DFT results

crystal	space group	system	method	remark	result
luzonite-type In₀.₂₅Ga₀.₇₅As	-	In vacancy	r²SCAN+rVV10 with HSE06 band edges	further charges may be stable	(+/-) defect level above the top of the valence band 0.24 eV; (+/-) defect level below the bottom of the conduction band 0.76 eV; (-/2-) defect level above the top of the valence band 0.44 eV; (-/2-) defect level below the bottom of the conduction band 0.56 eV; (2-/3-) defect level above the top of the valence band 0.61 eV; (2-/3-) defect level below the bottom of the conduction band 0.38 eV
monoclinic ordered SiSe₀.₅S₁.₅	Cm, monoclinic	substitutional F impurity at the Se site	HSE06	-	(+/0) defect level above the top of the valence band 1.37 eV; (+/0) defect level below the bottom of the conduction band 2.12 eV; (0/-) defect level above the top of the valence band 2.44 eV; (0/-) defect level below the bottom of the conduction band 1.05 eV